| formula | symmetry | system | method | result | measured |
|---|---|---|---|---|---|
| Si2N2O | Cmc21 | at 12 GPa | PET-OMAD-S (machine-learned potential) | VRH shear modulus G 92.79 GPa; Young's modulus (Voigt–Reuss–Hill average) 218.8 GPa; Hill-averaged Poisson ratio 0.179; vL (polycrystal) 8.701 km/s; polycrystalline shear wave velocity 5.442 km/s; θD from the mean sound velocity 812.0 K | Si2N2O (Cmc21) at ambient pressure: shear modulus 100 GPa (ceramic, 99.6% dense), Young's modulus 220 GPa (ceramic, hot-pressed), Poisson's ratio 0.2 (ceramic, hot pressed with 5 wt% MgO, 99% dense) |
| B2 RuGa | - | - | PET-OMAD-S (machine-learned potential) | VRH shear modulus G 89.58 GPa; Young's modulus (Voigt–Reuss–Hill average) 234.8 GPa; second-order elastic constant C11 296.9 GPa; second-order elastic constant C12 161.2 GPa; second-order elastic constant C44 107.9 GPa; Hill-averaged Poisson ratio 0.310 | - |
| ScNi₂Ga | Fm-3m, #225 | - | PET-OMAD-S (machine-learned potential) | VRH shear modulus G 43.78 GPa; Young's modulus (Voigt–Reuss–Hill average) 118.8 GPa; second-order elastic constant C11 170.7 GPa; second-order elastic constant C12 122.0 GPa; second-order elastic constant C44 64.82 GPa; Hill-averaged Poisson ratio 0.357 | - |
| zircon-type ZrSiO₄ | - | 5 GPa | DFT (PBEsol) | VRH shear modulus G 105.1 GPa; Young's modulus (Voigt–Reuss–Hill average) 275.8 GPa; second-order elastic constant C11 450.2 GPa; second-order elastic constant C12 84.59 GPa; second-order elastic constant C13 164.9 GPa | ZrSiO4 (zircon, I41/amd) at ambient pressure: shear modulus 109 GPa (single crystal, 298 K, isotropic average, nonmetamict), Young's modulus 207 GPa (ceramic, sintered, 5-15% porosity), C11 424.3 GPa (single crystal, 298 K, nonmetamict), C12 70.3 GPa (single crystal, set iii of three), C13 150.2 GPa |
| CaMg2SbAs | P-3m1 | 2 + 2 superlattice | PET-OMAD-S (machine-learned potential) | VRH shear modulus G 30.44 GPa; Young's modulus (Voigt–Reuss–Hill average) 74.34 GPa; second-order elastic constant C11 87.08 GPa; second-order elastic constant C12 31.49 GPa; second-order elastic constant C13 23.62 GPa; second-order elastic constant C33 71.37 GPa | - |
| KI | Fm-3m, #225 | - | DFT (PBEsol) | VRH shear modulus G 6.12 GPa; Young's modulus (Voigt–Reuss–Hill average) 15.75 GPa; second-order elastic constant C11 29.70 GPa; second-order elastic constant C12 3.50 GPa; second-order elastic constant C44 3.48 GPa | shear modulus 6.21 GPa, Young's modulus 14 GPa, C11 26.68 GPa (rock salt, single crystal), C12 4.3 GPa (rocksalt), C44 3.69 GPa (single crystal, 300 K) |
| chalcopyrite ZnSiAs₂ | - | - | PET-OMAD-S (machine-learned potential) | VRH shear modulus G 43.70 GPa; Young's modulus (Voigt–Reuss–Hill average) 108.8 GPa; second-order elastic constant C11 111.1 GPa; second-order elastic constant C12 50.94 GPa; second-order elastic constant C13 52.00 GPa; second-order elastic constant C33 108.5 GPa | - |
| cubic BaSnO₃ | - | 5 GPa | DFT (PBEsol) | VRH shear modulus G 105.9 GPa; Young's modulus (Voigt–Reuss–Hill average) 264.6 GPa; second-order elastic constant C11 327.4 GPa; second-order elastic constant C12 100.7 GPa; second-order elastic constant C44 101.2 GPa | BaSnO3 (Pm-3m) at ambient pressure: shear modulus 99.9 GPa (ceramic, 298 K, 95% dense), Young's modulus 244 GPa (ceramic, 298 K, 95% dense) |